Formula & Symmetry & Theory & Hole Fröhlich coupling constant & Electron polaron coupling constant α \\
\hline
Zn2SeS & P-4m2, No. 115 & DFT-r2SCAN & 0.91 & 0.46 \\